Simulation summary

WFeCa$_2$O$_6$ in P1 by r2SCAN+U → Pugh ratio (K/G) 2.82, longitudinal sound velocity 5.64 km/s, shear wave velocity 2.77 km/s, mean sound velocity v$_m$ 3.11 km/s, Debye temperature 404 K, glass limit of κ$_{lat}$ 1.2 W/(m·K)
Ti$_2$CrS$_6$ in C2/m by r2SCAN+rVV10 (remark: metallic, and in good metals electrons carry most of the heat) → Pugh ratio (K/G) 2.19, longitudinal sound velocity 4.43 km/s, shear wave velocity 2.36 km/s, mean sound velocity v$_m$ 2.64 km/s, Debye temperature 293 K, glass limit of κ$_{lat}$ 0.71 W/(m·K)
Sc2WSi2 in P4/mbm by r2SCAN (remark: metallic, and in good metals electrons carry most of the heat) → Pugh ratio (K/G) 1.39, longitudinal sound velocity 6.56 km/s, shear wave velocity 3.98 km/s, mean sound velocity v$_m$ 4.40 km/s, Debye temperature 508 K, glass limit of κ$_{lat}$ 1.2 W/(m·K)
YbCuPb in P63/mmc by r2SCAN (remark: metallic, and in good metals electrons carry most of the heat) → Pugh ratio (K/G) 1.84, longitudinal sound velocity 3.04 km/s, shear wave velocity 1.70 km/s, mean sound velocity v$_m$ 1.90 km/s, Debye temperature 200 K, glass limit of κ$_{lat}$ 0.45 W/(m·K)
Ga$_3$CuCa$_3$Si$_2$ in P$\bar{6}$2m by r2SCAN (remark: metallic, and in good metals electrons carry most of the heat) → Pugh ratio (K/G) 1.39, longitudinal sound velocity 5.46 km/s, shear wave velocity 3.31 km/s, mean sound velocity v$_m$ 3.66 km/s, Debye temperature 404 K, glass limit of κ$_{lat}$ 0.92 W/(m·K)
Pt$_4$Ni$_3$Cr in I4/mmm by r2SCAN (remark: metallic, and in good metals electrons carry most of the heat) → Pugh ratio (K/G) 2.16, longitudinal sound velocity 4.71 km/s, shear wave velocity 2.52 km/s, mean sound velocity v$_m$ 2.82 km/s, Debye temperature 353 K, glass limit of κ$_{lat}$ 0.96 W/(m·K)
BiLaS in I4/mmm by r2SCAN+rVV10 (remark: metallic, and in good metals electrons carry most of the heat) → Pugh ratio (K/G) 1.63, longitudinal sound velocity 4.04 km/s, shear wave velocity 2.34 km/s, mean sound velocity v$_m$ 2.60 km/s, Debye temperature 256 K, glass limit of κ$_{lat}$ 0.53 W/(m·K)
Au$_4$CaBa in P6/mmm by r2SCAN (remark: metallic, and in good metals electrons carry most of the heat) → Pugh ratio (K/G) 3.39, longitudinal sound velocity 2.85 km/s, shear wave velocity 1.31 km/s, mean sound velocity v$_m$ 1.48 km/s, Debye temperature 149 K, glass limit of κ$_{lat}$ 0.35 W/(m·K)
AlCoTa$_4$ in P4/mcc by r2SCAN (remark: metallic, and in good metals electrons carry most of the heat) → Pugh ratio (K/G) 1.89, longitudinal sound velocity 5.01 km/s, shear wave velocity 2.79 km/s, mean sound velocity v$_m$ 3.11 km/s, Debye temperature 365 K, glass limit of κ$_{lat}$ 0.92 W/(m·K)
IrNi$_3$Mg$_2$ in R$\bar{3}$m by r2SCAN (remark: metallic, and in good metals electrons carry most of the heat) → Pugh ratio (K/G) 2.03, longitudinal sound velocity 5.47 km/s, shear wave velocity 2.99 km/s, mean sound velocity v$_m$ 3.33 km/s, Debye temperature 416 K, glass limit of κ$_{lat}$ 1.1 W/(m·K)
monoclinic AgZnCoF6 in Cc, no. 9 by r2SCAN+U → Pugh ratio (K/G) 3.85, longitudinal sound velocity 3.93 km/s, shear wave velocity 1.73 km/s, mean sound velocity v$_m$ 1.95 km/s, Debye temperature 245 K, glass limit of κ$_{lat}$ 0.73 W/(m·K)
Cu3Au-type Rh$_3$Hf by r2SCAN (remark: metallic, and in good metals electrons carry most of the heat) → Pugh ratio (K/G) 1.91, longitudinal sound velocity 5.50 km/s, shear wave velocity 3.05 km/s, mean sound velocity v$_m$ 3.40 km/s, Debye temperature 411 K, glass limit of κ$_{lat}$ 1.1 W/(m·K) [measured: Debye temperature = 400 K (Cu3Au type, calorimetric, annealed 3 h at 1700 °C, low-temperature specific heat)]